{"formula": "Sc5CoPt2In2", "sg": "P4/mbm", "xc": "r²SCAN", "field gradient's asymmetry (Co)": 0.00, "field gradient Vzz (In) [×10²¹ V/m²]": -4.61, "field gradient's asymmetry (In)": 0.41}
{"formula": "Cs₄SrPb₃F₁₂", "sg": "Im3̄m, #229", "xc": "r²SCAN", "field gradient's asymmetry (Pb)": 0.00}
{"formula": "HfZrPt₄Zn₂", "sg": "P4/mmm, #123", "xc": "r²SCAN", "field gradient's asymmetry (Hf)": 0.00, "field gradient Vzz (Zr) [×10²¹ V/m²]": -1.88, "field gradient's asymmetry (Zr)": 0.00}
{"formula": "RaFeOsO₆", "sg": "P312, #149", "xc": "r2SCAN+U", "field gradient's asymmetry (Ra)": 0.00, "field gradient Vzz (Fe) [×10²¹ V/m²]": -0.66, "field gradient's asymmetry (Fe)": 0.00, "field gradient Vzz (O) [×10²¹ V/m²]": 6.34, "field gradient's asymmetry (O)": 0.70}
{"formula": "Nb₂PdPt", "sg": "Cmmm, #65", "xc": "r²SCAN", "field gradient's asymmetry (Nb)": 0.97, "quadrupole coupling size (Nb) [MHz]": 18.4, "highest NQR line (Nb) [MHz]": 2.83, "field gradient Vzz (Pd) [×10²¹ V/m²]": -2.49}
{"formula": "Pb2IrF8", "sg": "C2/m", "xc": "r²SCAN", "field gradient's asymmetry (Pb)": 0.99}
{"formula": "ZrTiAu₄", "sg": "P4/mmm, #123", "xc": "r²SCAN", "field gradient's asymmetry (Zr)": 0.00, "highest NQR line (Zr) [MHz]": 0.272, "field gradient Vzz (Ti) [×10²¹ V/m²]": 1.08, "field gradient's asymmetry (Ti)": 0.00}
{"formula": "Hf2ZrIr", "sg": "P4/mmm", "xc": "r²SCAN", "field gradient's asymmetry (Hf)": 0.00, "field gradient Vzz (Zr) [×10²¹ V/m²]": 4.74, "field gradient's asymmetry (Zr)": 0.00}
{"formula": "Rb₃TaTe₄", "sg": "I4̄3m, #217", "xc": "r2SCAN+rVV10", "field gradient's asymmetry (Te)": 0.00}
{"formula": "CaPt₄B", "sg": "P6/mmm, #191", "xc": "r²SCAN", "field gradient's asymmetry (B)": 0.00}
{"formula": "Co₂RhIr", "sg": "P4mm, #99", "xc": "r²SCAN", "field gradient's asymmetry (Rh)": 0.00}
{"formula": "Hf₂Co₃Ru", "sg": "P6₃/mmc, #194", "case": "Ru-99 Moessbauer spectrometry", "xc": "r²SCAN", "field gradient's asymmetry (Ru)": 0.00}